Simulation summary

With r2SCAN+U, we obtain for Mn2CrO5 in P2/c a formation energy relative to the convex hull of 42 meV/atom and a density ρ of 5.02 g/cm^3. With r2SCAN, we obtain for FrGaO2 in Ima2 a formation energy relative to the convex hull of 0.0 meV/atom, a density ρ of 7.26 g/cm^3 and a formation energy with SOC of -1.915 eV per atom. With r2SCAN+U, we obtain for LiNbO3-type FeScO3 in R3c a formation energy relative to the convex hull of 31 meV/atom and a density ρ of 4.54 g/cm^3. Calculations on Cu2HgGeSeS3 in Cm with r2SCAN yield a formation energy relative to the convex hull of 24 meV/atom, a cohesion energy of 3.30 eV per atom, a density ρ of 5.78 g/cm^3 and a formation energy with SOC of -0.358 eV per atom. With r2SCAN+U+rVV10, we obtain for NiF3 in C2/m a formation energy relative to the convex hull of 79 meV/atom and a density ρ of 4.16 g/cm^3. Calculations on K3Na3NiF8 in R-3m with r2SCAN+U yield a formation energy relative to the convex hull of 50 meV/atom and a density ρ of 2.84 g/cm^3. With r2SCAN+U, we obtain for Na2RaU2O7 in I4/mmm a formation energy relative to the convex hull of 3 meV/atom and a density ρ of 7.42 g/cm^3. Calculations on Mn(SCN)2·4H2O in P21/c with r2SCAN+rVV10 yield a formation energy relative to the convex hull of 144 meV/atom, a cohesion energy of 4.11 eV per atom and a density ρ of 1.76 g/cm^3. Calculations on C15H9N in Fdd2 with r2SCAN+rVV10 yield a formation energy relative to the convex hull of 345 meV/atom, a cohesion energy of 5.45 eV per atom and a density ρ of 1.35 g/cm^3. With r2SCAN+rVV10, we obtain for TlPdPaS3 in Cmcm a formation energy relative to the convex hull of 0.0 meV/atom, a cohesion energy of 5.08 eV per atom, a density ρ of 7.66 g/cm^3 and a formation energy with SOC of -1.249 eV per atom. With r2SCAN+rVV10, we obtain for Ta(O2)F5 in Imm2 a formation energy relative to the convex hull of 80 meV/atom, a cohesion energy of 4.86 eV per atom, a density ρ of 4.22 g/cm^3 and a formation energy with SOC of -2.551 eV per atom. Calculations on Li3Y3TiTe8 in R-3m with r2SCAN+rVV10 yield a formation energy relative to the convex hull of 44 meV/atom, a cohesion energy of 4.20 eV per atom, a density ρ of 5.15 g/cm^3 and a formation energy with SOC of -1.340 eV per atom. With r2SCAN, we obtain for Na3TcF8 in Pm-3m a formation energy relative to the convex hull of 19 meV/atom, a cohesion energy of 4.04 eV per atom and a density ρ of 3.75 g/cm^3. With r2SCAN, we obtain for Cu3Mg3(AsO4)4 in P21/c a formation energy relative to the convex hull of 15 meV/atom, a cohesion energy of 4.48 eV per atom and a density ρ of 4.36 g/cm^3. Calculations on CsNdHgTe3 in Cmcm with r2SCAN+rVV10 (remark: 4f levels left out) yield a formation energy relative to the convex hull of 0.0 meV/atom, a density ρ of 6.28 g/cm^3 and a formation energy with SOC of -1.203 eV per atom. Experimentally, BaAlF5 (α, orthorhombic, P212121) has a density of 4.53 g/cm³ (powder). Calculations on BaAlF5 in P21/c with r2SCAN yield a formation energy relative to the convex hull of 0.0 meV/atom, a cohesion energy of 5.50 eV per atom and a density ρ of 4.54 g/cm^3.